Calculated properties

trigonal Ba₆Pd₂Ag [P3̄1m] by DFT (r2SCAN) → absorptive part of the interband relative permittivity at 0.5 eV 31, absorptive part of the interband relative permittivity at 0.75 eV 25, absorptive part of the interband relative permittivity at 1 eV 23, absorptive part of the interband relative permittivity at 1.25 eV 20, absorptive part of the interband relative permittivity at 1.5 eV 17, absorptive part of the interband relative permittivity at 2 eV 7.1
orthorhombic TaCuAl [Amm2] by DFT (r2SCAN) → absorptive part of the interband relative permittivity at 3 eV 12, absorptive part of the interband relative permittivity at 5 eV 9.7
monoclinic ZnIn₆Sn₂ [C2/m] by DFT (r2SCAN) → absorptive part of the interband relative permittivity at 3 eV 5.4, absorptive part of the interband relative permittivity at 5 eV 1.1
orthorhombic Pd₅Te [Cmmm] by DFT (r2SCAN) → absorptive part of the interband relative permittivity at 3 eV 11, absorptive part of the interband relative permittivity at 5 eV 5.5